DFT results

formula	symmetry	theory	Re(ε) at 633 nm	imaginary relative permittivity (2nk) at 633 nm
hexagonal FeCo₅	P6̄2m, No. 189	r²SCAN	-1.0	33